Simulation summary

* Sc2InGe [P21/m]: r²SCAN interband ε2 (3 eV) 12, interband ε2 (5 eV) 12